Calculated properties

[r2SCAN] Y2InGa9 (space group P4/mmm, tetragonal): volume = 19.6 Å³/atom
[r2SCAN] Sr5CaAl2O8F2 (space group Fmm2, orthorhombic): strongest Raman line = 679 cm-1, strongest Raman line percent of area = 14, strongest Raman line efficiency = 7.3 ×10⁻⁹ per cm per sr, total Raman efficiency = 52 ×10⁻⁹ per cm per sr, mean electronic permittivity = 3.20
[r2SCAN+rVV10] AgMg2SnSe4 (space group I-42m): shear modulus = 5.4 GPa, Young's modulus = 15.7 GPa, Poisson ratio = 0.44, density = 4.41 g/cm³, hydrostatic bulk modulus = 47.4 GPa, universal anisotropy index = 1.0
[the Boltzmann equation for a metal (r2SCAN, scaled by Ziman's formula, with PBEsol's spin-orbit correction)] Th4N (space group Pm-3m, cubic): phonon-limited resistivity at 77 K by Ziman's formula in r2SCAN, with any correction for spin-orbit coupling = 5.60 μΩ cm
[PBEsol] MnIr3 (space group P63/mmc, hexagonal) (remark: not the ground state): net moment = 0.40 μB/atom
[r2SCAN] ScHf3S6 (space group C2/m, monoclinic): field gradient Vzz (Sc) = 2.24 ×10²¹ V/m², field gradient's asymmetry (Sc) = 0.08, quadrupole coupling size (Sc) = 11.9 MHz, highest NQR line (Sc) = 2.55 MHz
[AMSET without the carriers' screening of phonons (r2SCAN's bands fitted to HSE06's, with spin-orbit coupling)] NaCu7Ti2Se8 (space group F-43m), temperature: 300, bands: hse06, carriers: electrons, doping: 19: Seebeck coefficient with 10¹⁹ electrons per cm³ at 300 K by AMSET = -603 μV/K, peak power factor with electrons at 300 K by AMSET = 7.5 μW/(cm K²), peak power factor with electrons at 300 K by AMSET along the best axis = 7.5 μW/(cm K²), ratio of the best axis's peak power factor with electrons at 300 K by AMSET to the worst axis's at that doping = 1.0, peak figure of merit with electrons at 300 K for an assumed lattice = 0.21
[r2SCAN] Ac2InWO3N3 (space group R3, rhombohedral): energy of formation = -1.98 eV/atom
[r2SCAN] Ag4GeP10 (space group R3m), at 300 K: frequency below which heat is carried in 100 nm grains (50%) = 44 cm-1, frequency below which heat is carried in 100 nm grains (90%) = 139 cm-1
[r2SCAN+rVV10] BiGeTe3 (space group C2/m, monoclinic): states at the Fermi level = 0.052 per eV per atom
[r2SCAN+U] Mn3Cr2Si3O12 (space group Ia-3d, cubic), 300 K: frequency below which heat is carried (50%) = 66 cm-1, frequency below which heat is carried (90%) = 343 cm-1
[PBEsol] Ta5WNb6 (space group Immm, orthorhombic): lowest optical phonon at the zone centre (negative if imaginary) = 95.84 cm⁻¹
[r2SCAN] Rb2YZn3F12 (space group R-3m, rhombohedral): volume = 16.1 Å³/atom
[r2SCAN+rVV10] Al(SeH)Se (space group Pma2): theoretical least direct gap = 3.37 eV
[r2SCAN shifted to the HSE06 gap] LiCaRuF6 (space group P-31c, trigonal): refractive index at 589 nm (across c) = 1.56, refractive index at 589 nm (along c) = 1.53
[r2SCAN+rVV10 with HSE06 band edges] In2TeSe2 (space group I41md), Co on In's site: emission width at 300 K (electron capture at charge 0) = 0.23 eV